Crystal, Symmetry, System, Theory, Result
orthorhombic Y₃Cu₂Ge₃, Cmcm, -, DFT (r2SCAN), E_above_hull 52 meV atom⁻¹; cohesive energy 4.74 eV/atom; DOS(E_F) 0.36 per eV per atom; unrenormalized Sommerfeld coefficient γ_0 6.72 mJ/(mol K²); calculated density 6.49 g/cc
cubic V₃Al, Pm3̄n, -, DFT (r2SCAN), vibrational contribution to the entropy at 50 K 5.2 J/(mol K); vibrational contribution to the entropy at 100 K 26.4 J/(mol K); vibrational contribution to the entropy at 200 K 71.6 J/(mol K); vibrational contribution to the entropy at 298 K 106.0 J/(mol K); vibrational contribution to the entropy at 600 K 172.0 J/(mol K); vibrational contribution to the entropy at 1000 K 222.0 J/(mol K)
tetragonal CrPd₁₄Au, P4/mmm, -, DFT (r2SCAN), E_above_hull 7 meV atom⁻¹; cohesive energy 4.07 eV/atom; DOS(E_F) 1.39 per eV per atom; unrenormalized Sommerfeld coefficient γ_0 52.3 mJ/(mol K²); calculated density 11.99 g/cc; formation energy per atom including spin-orbit coupling -0.053 eV/atom
tetragonal ThCo₂Si₂, I4/mmm, "double counting: fixed, bands: r2scan, kelvin: 600", r2SCAN+DMFT at 600 K with a fixed double counting, relative DMFT spectral weight of the magnetic ions at the poorer gap edge (taken as 0 for no gap or a gap set by a wide band) 0.00 %; electronic heat capacity coefficient by DMFT 25.5 mJ/(mol K²)